Simulation summary

| Compound | Space group | System | observed | Method | Remark | Result |
|---|---|---|---|---|---|---|
| orthorhombic AuCeRbS3 | Cmcm | - | - | r²SCAN+rVV10 | - | principal EFG component Vzz at the Rb site 2.30 ×10²¹ V/m²; Rb-site field-gradient asymmetry parameter 0.76; Rb quadrupolar coupling magnitude 7.43 MHz; highest ν_NQR(Rb) 4.05 MHz; principal EFG component Vzz at the Ce site 8.48 ×10²¹ V/m²; Ce-site field-gradient asymmetry parameter 0.14 |
| monoclinic Ca2OBrI | C2/m | - | - | r2SCAN meta-GGA | - | V/N 28 Å^3/atom |
| monoclinic NpY2Li3Te6 | C2/m | - | - | r²SCAN+rVV10 | - | energy of cohesion 4.24 eV/atom; crystallographic density Dx 5.74 g/cc; SOC-corrected formation energy -1.428 eV/atom |
| cubic SnCu4Ag | F-43m | neutral Cu vacancy (V(Cu)), 24-site supercell, all Δμ = 0 relative to the elemental phases | - | DFT (PBEsol) | - | E_form 0.9 eV |
| Ba5Ir2O9 | P321 | - | - | r2SCAN meta-GGA | - | average phonon frequency of the Ba atoms 102 cm⁻¹; average phonon frequency of the Ir atoms 191 cm⁻¹; average phonon frequency of the O atoms 378 cm⁻¹ |
| zinc blende GaP | - | - | band gap = 2.25 eV (zincblende, indirect) | r²SCAN + spin-orbit coupling | - | Eg (r2SCAN+SOC) 1.81 eV |
| orthorhombic NpAgRbTe3 | Cmcm | - | - | r²SCAN+rVV10 | - | me*[100] 2.5 m_0; conduction-band effective mass along c 12 m_0; electron effective mass along b 12 m_0 |
| monoclinic Fe2MnPb8F24 | P21/c | - | - | r²SCAN+U | - | mean Pb Bader volume 20.6 Å³; mean Mn Bader volume 9.6 Å³; mean Fe Bader volume 7.3 Å³; mean F Bader volume 13.6 Å³ |
| monoclinic Ge3SSeTe | Cm | neutral Ge interstitial (Ge(i)), 24-site supercell, all Δμ = 0 relative to the elemental phases | - | DFT (PBEsol) | - | E_form 2.2 eV |
| PdSi(111)/cubic ZrO2(111) stack | - | - | - | r²SCAN+rVV10 with HSE06 band edges | this method failed a lab check: a barrier's change between two metals on one substrate | n-type Schottky barrier height 1.26 eV; p-type Schottky barrier height 3.74 eV |
| NaLiZnSe2 | P3m1 | - | - | DFT (PBEsol) | - | min. optical phonon freq. at Γ (imag. as negative) 72.82 cm⁻¹ |
| orthorhombic NpPb2TlCl8 | Pmmm | - | - | r²SCAN+rVV10 | - | electron band mass 22.00 m_0 |
| cubic ordered Hg0.25Cd0.75Se | P-43m | Cd-on-Hg antisite (Cd(Hg)), growth conditions most conducive to defect formation | - | r²SCAN+rVV10 with HSE06 band edges | - | charge-state 0 formation energy (EF at the VB maximum) -0.06 eV |
| rhombohedral ordered Zr0.25Ti0.75Sb | R3 | - | - | r2SCAN meta-GGA | - | G 57.3 GPa; modulus of elasticity in tension 146 GPa; Poisson coefficient 0.28; crystallographic density Dx 7.31 g/cc; bulk modulus (K) 109 GPa; elastic anisotropy index Aᵁ 0.21 |
| MoSi2-type AlAu2 | - | - | AlAu2 (phase not stated): formation enthalpy = -25 kcal/mol (298 K) | DFT (PBEsol) | - | formation energy per atom -0.4 eV/atom |
| CaTi2O4(001)/MoSe2(0001) stack | - | - | - | r²SCAN+rVV10 | - | shortest film–substrate distance 2.94 angstrom; potential step due to the interface dipole -1.47 eV |
| Pb15BeZr16O48 | Imm2 | - | - | r2SCAN meta-GGA | - | calculated Eg (with SOC) 3.13 eV |
| monoclinic AlCuTeSe | Cc | Al-on-Cu antisite (Al(Cu)), growth conditions most conducive to defect formation | - | r²SCAN with HSE06 band edges | further charges may be stable | formation energy (EF = Eg/2) 2.12 eV |
| trigonal Cr3Mo2V4 | P-3m1 | - | - | r2SCAN meta-GGA | - | 3d orbital population per V atom (occupied states) 3.9; mean energy of the filled vanadium 3d states measured from the Fermi level -1.61 eV; 4d orbital population per Mo atom (occupied states) 5.5; mean energy of the filled molybdenum 4d states measured from the Fermi level -2.22 eV; 3d orbital population per Cr atom (occupied states) 5.1; mean energy of the filled chromium 3d states measured from the Fermi level -1.78 eV |
| hexagonal Cu3Pd2Eu | P6/mmm | - | - | r2SCAN meta-GGA | - | ε′(633 nm) -5.7; imaginary part of the relative permittivity at 633 nm 14 |
| tetragonal Zn2NbTi | P4/mmm | -2% [100] uniaxial strain | - | PBEsol+SOC | - | electronic DOS in a window of about ±0.2 eV centered on the Fermi energy 0.698 states/eV per atom; average vF 3.790 10⁵ m/s |
| tetragonal CrCs2ClBr5 | I4mm | -2.4% biaxial strain parallel to (001) | - | PBEsol+DMFT | - | maximum long-time d-shell magnetic moment in the paramagnetic phase 3.140 μ_B; maximum equal-time d-shell moment 3.373 μ_B |
| rhombohedral SnSrTl2Cl6 | R3 | - | - | r²SCAN+rVV10 | - | density-of-states mass of conduction electrons 1.8 m_0; effective density of states in the conduction band at 300 K 6.2e+19 cm⁻³; energy separation to the next conduction band 0.54 eV; hole effective mass 2.6 m_0; hole density-of-states effective mass 2.4 m_0; NV (300 K) 9.1e+19 cm⁻³ |
| α-GeTe | R3m | As interstitial defect (As(i)) | - | r²SCAN+rVV10 with HSE06 band edges | - | no. of unpaired e⁻ (charge 0) 1; no. of unpaired e⁻ (charge -1) 0.00 |